{"compound": "wurtzite ZnS", "space_group": "P6₃mc, no. 186", "method": "G₀W₀@r2SCAN (with r2SCAN's spin-orbit coupling added)", "computed excess of the least direct gap over the band gap by G0W0 with spin-orbit coupling [eV]": 0.00}